When Co3PtPd [R3m] is calculated with PBEsol+DMFT, the highest long-lived on-site d-electron moment in the paramagnetic (PM) phase is 1.638 μ_B and the largest instantaneous d-electron local moment is 1.890 μ_B. We ran DFT-PBEsol on HgRb2Se2 [I4/mmm] (remark: without LO-TO splitting) and found that its top zone-centre optical mode is 259 1/cm. When the (101) facet of CuIn4Pt [P4/mmm] (outermost layer 2 In, subsurface PtCu) is calculated with DFT-r2SCAN, the change in distance of the outermost In atoms from the slab midplane on relaxation is -0.04 Å. We ran PBEsol+D3(BJ) on O2S3Sb2Sr2 [C2/m] (remark: doubtful: it includes the strain energy of another functional's geometry) and found that its formation enthalpy is -1.70 eV/atom. When In6MgPd2 [C2/m] is calculated with DFT-r2SCAN, the NN Mg–Pd separation is 2.67 Å and the NN Pd–In separation is 2.71 Å. We ran DFT (LDA) on LaMgNO [P4/mmm] and found that its bulk modulus B0 is 134 GPa. We ran r2SCAN+rVV10 on HfPtSe6Te [P3m1] and found that its formation enthalpy is -0.65 eV/atom. When B2Ru5Zr3 [P4/mbm] is calculated with DFT-r2SCAN, the maximum ρλ over the transport axes is 18.0 ×10⁻¹⁶ Ω m². When CrPtRh [C2/m] is calculated with DFT-r2SCAN, the formation enthalpy is -0.28 eV/atom. We ran DFT-r2SCAN on PtSn6Sb [C2/m] and found that its electronic DOS at the Fermi energy is 0.39 per eV per atom. When Pt at the Ti position in rutile titania is calculated with r2SCAN with HSE06 band edges, the zero-phonon energy for electron capture at a centre of charge +1 is 2.59 eV, the lattice reorganization energy λ (e⁻ capture, initial q = +1) is 0.50 eV, the mean energy of the phonons coupled to electron capture by a center of charge +1 is 82 meV, the lower limit on the Huang–Rhys factor for electron capture by a center of charge +1 is 6.1, the classical electron capture barrier ΔEb (initial charge +1) is 2.17 eV and the emission maximum assuming radiative electron capture by a center of charge +1 is 2.09 eV. When ordered ZnS0.6Se0.2Te0.2 [R3m] is calculated with BEEF-vdW, the volume per atom is 23.0 Å^3/atom. We ran DFT-r2SCAN on ordered ZnSn0.5Si0.5O3 [R3] (+1.2% equibiaxial strain in (11-20)) and found that its lowest Γ-point phonon frequency excluding acoustic modes (imaginary reported as negative) is 103.3 1/cm, its average ε∞ is 4.075 and its directionally averaged long-wavelength refractive index is 2.019. When AlAs3Ga3N [Pmm2] (in the unit cell of Ga3AlP3N) is calculated with DFT-r2SCAN, the lowest Γ-point phonon frequency excluding acoustic modes (imaginary reported as negative) is 64.60 1/cm. When Bi2GaMnO6 [P1] is calculated with r2SCAN+U shifted to the HSE06 gap, the theoretical E_onset − Eg is 0.24 eV, the E_onset (direct absorption, α = 10/μm) is 4.35 eV, the direct contribution to the absorption coefficient at 589 nm is 0.00 per μm and the ideal solar cell efficiency η (thickness L = 0.5 μm, direct absorption) is 7.2 %. We ran r2SCAN+rVV10 on NaTlSr2I6 [R3] and found that its distance to the convex hull is 48 meV atom⁻¹, its crystal binding energy relative to isolated atoms is 3.18 eV/atom, its calculated density is 4.39 g/cm^3 and its heat of formation with spin-orbit effects included is -1.536 eV/atom. When ordered CuIn0.5Ga0.5S2 [I-4] (+1.5% strain applied along the [110] axis) is calculated with DFT-HSE06, the lowest Γ-point phonon frequency excluding acoustic modes (imaginary reported as negative) is 73.01 1/cm. We ran DFT-r2SCAN on the (100) facet of FeSi-type manganese monosilicide (outermost layer MnSi, subsurface MnSi) and found that its surface formation energy is 1.86 J/m². We ran r2SCAN+rVV10 on C13H17BO3 [P-1] and found that its elastic stiffness constant C45 is -0.6 GPa, its elastic stiffness constant C46 is 1.2 GPa and its elastic stiffness constant C56 is -0.8 GPa. We ran r2SCAN+rVV10 on RbDyGeBr6 [P312] (remark: 4f levels left out) and found that its theoretical band-gap energy is 3.77 eV. When a-Sc2O3-Al2O3-SiO2 (22 mol% Al2O3 and 12.2 mol% Sc2O3, balance SiO2) is calculated with r2SCAN+rVV10 (remark: a learned potential made the glass), the mass density (ρ) is 2.78 g/cm^3. We ran DFT-r2SCAN on Ca2RhZn2 [Immm] and found that its principal EFG component Vzz at the Ca site is -1.60 ×10²¹ V/m², its ηQ(Ca) is 0.90, its size of the Ca NMR quadrupolar coupling CQ is 1.58 MHz, its highest-frequency Ca NQR line is 0.309 MHz, its principal EFG component Vzz at the Rh site is -3.39 ×10²¹ V/m² and its ηQ(Rh) is 0.88. We ran MS0 on the (010) surface of BaV2O6 [C2/m] (7.5 Å film) and found that its surface electron affinity is 3.59 eV. We ran DFT-HSE06 on O at the Br position in ordered Cs0.4Rb0.6Br [C2/m] (on the 4i (0.21, 0, 0.3) site) and found that its ε(0/+1) − Ev is 1.59 eV, its Ec − ε(0/+1) is 3.60 eV, its ε(-1/0) − Ev is 3.48 eV and its Ec − ε(-1/0) is 1.72 eV.